Calculated properties

r2SCAN + SOC gives cubic Ba2MgRhO6 (space group Fm-3m, cubic) a magnetocrystalline anisotropy K of 0.52 MJ/m³ and a MCA energy of 0.42 meV per magnetic atom.
r2SCAN + SOC gives orthorhombic Fe2Sn (space group Pnma, orthorhombic) a magnetocrystalline anisotropy K of 0.83 MJ/m³, a MCA energy of 0.12 meV per magnetic atom, a magnetocrystalline anisotropy field μ₀H_A of 1.5 T, a magnetic hardness parameter κ of 0.75, a theoretical limit of the magnetic energy product (BH)_max of 372 kJ/m³ and a μ₀M_spin of 1.37 T.